At the r2SCAN level, SrCP2 in No. 166 shows a cell volume (hexagonal axes, 12 atoms) of 370.0 Å³.
According to MACE-MPA-0 (machine-learned potential), cubic BN has a unit cell volume (Z = 4) of 48.04 Å³.
According to PBE, MnCoB2 in No. 31 has a cell volume (Z = 2) of 64.36 Å³ and a volume per atom of 8.045 Å³.
At the r2SCAN level, beta-BeO shows a unit cell volume of 57.12 Å³ and a number of formula units Z of 4.
According to r²SCAN+rVV10, CaCoB in No. 129 has a conventional cell volume (6 atoms) of 101.5 Å³.
At the PBEsol level, RhAl in No. 166 shows a cell volume V (hexagonal axes) of 78.80 Å³ and a number of atoms in the cell of 6.
According to r2SCAN, Ca3ZnO4 in No. 65 has a unit-cell volume of 203.3 Å³ and a number of formula units Z of 2.
According to PBEsol, Sc6Sn2C in No. 225 has a conventional cell volume of 718.9 Å³ and a number of formula units Z of 4.
According to PBEsol, BaSrTa4O12 in No. 10 has a conventional cell volume of 242.4 Å³ and a number of formula units Z of 1.
According to rVV10, Sb2Se2BrCl in Cm has a cell volume of 713.9 Å³, a number of formula units Z of 4 and a volume per atom of 29.75 Å³.
At the HSE06 level, Ba2PbSc4O9 in No. 166 shows a unit cell volume (hexagonal axes) of 684.6 Å³ and a number of atoms in the cell of 48.
At the HISS+SOC level, Sr4SeTeS2 in No. 65 shows a cell volume (16 atoms) of 491.8 Å³.
At the PBEsol level, NbIr2Ni in Cmcm shows a unit cell volume (Z = 4) of 221.4 Å³.
According to r²SCAN+D4, ErCl2 in F-43m has a unit cell volume of 1177 Å³, a number of formula units Z of 16 and a volume per atom of 24.52 Å³.
According to r²SCAN+rVV10, CaRuNiGa2 in No. 119 has a volume of the unit cell (10 atoms) of 172.5 Å³.
According to r2SCAN, WO3 in No. 191 has a unit-cell volume (Z = 1) of 42.79 Å³.